Calculated properties

crystal & symmetry & method & heat capacity at constant pressure at 300 K by a learned potential [J/(mol K)] & expt. \\
\hline
oP10-CrB4 & - & a learned potential, quasi-harmonic to first order, at constant pressure, without any electrons' part, on a structure that the potential relaxed and DFT didn't & 70.0 & - \\
Zr6PdAs2 (zirconium palladium arsenide) & P-62m & a learned potential, quasi-harmonic to first order, at constant pressure, without any electrons' part, on a structure that the potential relaxed and DFT didn't & 215.1 & - \\
RbCuO2 (rubidium copper oxide) & Cmcm & a learned potential, quasi-harmonic to first order, at constant pressure, without any electrons' part, on a structure that the potential relaxed and DFT didn't & 81.2 & - \\
Ba2La2ZnW2O12 & R-3 & a learned potential, quasi-harmonic to first order, at constant pressure, on a structure that the potential relaxed and DFT didn't & 384 & - \\
TaWB2 & Amm2 & a learned potential, quasi-harmonic to first order, at constant pressure, without any electrons' part, on a structure that the potential relaxed and DFT didn't & 75.6 & - \\
chalcopyrite-type ZnGeP2 & - & a learned potential, quasi-harmonic to first order, at constant pressure, without any electrons' part, on a structure that the potential relaxed and DFT didn't & 87.2 & heat capacity = 78.4 J/(mol K) (single crystal) \\
Sr-Mg-Ag compound Sr6Mg23Ag & Fm-3m & a learned potential, quasi-harmonic to first order, at constant pressure, on a structure that the potential relaxed and DFT didn't & 738 & - \\
Al2TeO6 & P4_2/mnm & a learned potential, quasi-harmonic to first order, at constant pressure, without any electrons' part, on a structure that the potential relaxed and DFT didn't & 145.8 & - \\
Ca9Sn3Si4O16I8 & P1 & a learned potential, quasi-harmonic to first order, at constant pressure, on a structure that the potential relaxed and DFT didn't & 816 & - \\
Ti5N4 (titanium nitride) & I4/m & a learned potential, quasi-harmonic to first order, at constant pressure, without any electrons' part, on a structure that the potential relaxed and DFT didn't & 165.6 & - \\
ZnAlSbTe & R3m & a learned potential, quasi-harmonic to first order, at constant pressure, without any electrons' part, on a structure that the potential relaxed and DFT didn't & 93.6 & - \\
Zr4CoN2 (zirconium cobalt nitride) & Cmcm & a learned potential, quasi-harmonic to first order, at constant pressure, without any electrons' part, on a structure that the potential relaxed and DFT didn't & 150.5 & - \\
YTaB4 & P6/mmm & a learned potential, quasi-harmonic to first order, at constant pressure, without any electrons' part, on a structure that the potential relaxed and DFT didn't & 99.6 & - \\
Hf4Al3 & P6/mmm & a learned potential, quasi-harmonic to first order, at constant pressure, on a structure that the potential relaxed and DFT didn't & 163.8 & - \\
BeGaBO4 & R3 & a learned potential, quasi-harmonic to first order, at constant pressure, without any electrons' part, on a structure that the potential relaxed and DFT didn't & 98.0 & - \\
AsTe & Fm-3m & a learned potential, quasi-harmonic to first order, at constant pressure, without any electrons' part, on a structure that the potential relaxed and DFT didn't & 51.6 & - \\
Ti-Rh-Cu compound TiRh2Cu & P4/mmm & a learned potential, quasi-harmonic to first order, at constant pressure, without any electrons' part, on a structure that the potential relaxed and DFT didn't & 95.2 & - \\
Sc2GaS4 & R-3m & a learned potential, quasi-harmonic to first order, at constant pressure, without any electrons' part, on a structure that the potential relaxed and DFT didn't & 157.5 & - \\
Mn-Ni compound MnNi3 & Pm-3m & a learned potential, quasi-harmonic to first order, at constant pressure, on a structure that the potential relaxed and DFT didn't & 93.6 & - \\
Zn2CoMn9N12 (zinc cobalt manganese nitride) & Fmmm & a learned potential, quasi-harmonic to first order, at constant pressure, without any electrons' part, on a structure that the potential relaxed and DFT didn't & 497 & - \\
Hf15NbGe16 & Cm & a learned potential, quasi-harmonic to first order, at constant pressure, without any electrons' part, on a structure that the potential relaxed and DFT didn't & 765 & - \\
SrZr4N5 (strontium zirconium nitride) & C2/m & a learned potential, quasi-harmonic to first order, at constant pressure, without any electrons' part, on a structure that the potential relaxed and DFT didn't & 202 & - \\
Mg3WO6 (magnesium tungsten oxide) & Pc & a learned potential, quasi-harmonic to first order, at constant pressure, without any electrons' part, on a structure that the potential relaxed and DFT didn't & 187 & - \\
Mg2Ge3O8 & C2/m & a learned potential, quasi-harmonic to first order, at constant pressure, without any electrons' part, on a structure that the potential relaxed and DFT didn't & 226 & - \\
ZnAl2O4 spinel & Fd-3m & a learned potential, quasi-harmonic to first order, at constant pressure, without any electrons' part, on a structure that the potential relaxed and DFT didn't & 117.6 & heat capacity = 124 J/(mol K) (spinel) \\
Eu3InO & Pm-3m & a learned potential, quasi-harmonic to first order, at constant pressure, without any electrons' part, on a structure that the potential relaxed and DFT didn't & 123.0 & - \\
calciotantite (CaTa4O11) & - & a learned potential, quasi-harmonic to first order, at constant pressure, on a structure that the potential relaxed and DFT didn't & 299 & - \\
CaNiN (calcium nickel nitride) & P4_2/mmc & a learned potential, quasi-harmonic to first order, at constant pressure, without any electrons' part, on a structure that the potential relaxed and DFT didn't & 61.2 & - \\
calcite-type AlBO3 & R-3c & a learned potential, quasi-harmonic to first order, at constant pressure, without any electrons' part, on a structure that the potential relaxed and DFT didn't & 69.0 & - \\
SmBi3Cr4O12 (samarium bismuth chromium oxide) & Pm & a learned potential, quasi-harmonic to first order, at constant pressure, on a structure that the potential relaxed and DFT didn't & 402 & - \\
MgMnNi4SnGe & F-43m & a learned potential, quasi-harmonic to first order, at constant pressure, without any electrons' part, on a structure that the potential relaxed and DFT didn't & 193.6 & - \\
Co3Be2B (cobalt beryllium boride) & Cmmm & a learned potential, quasi-harmonic to first order, at constant pressure, on a structure that the potential relaxed and DFT didn't & 118.2 & - \\